Simulation summary

Sc6AlBi2 (P-62m, No. 189) / r2SCAN meta-GGA / absolute value of the nuclear quadrupole coupling constant of bismuth 62.2 MHz / highest nuclear quadrupole resonance frequency of bismuth 10.4 MHz
Ti4ZnN2 (Cmcm), (010) surface, ending in Ti over Zn / r2SCAN meta-GGA / vacuum work function 3.5 eV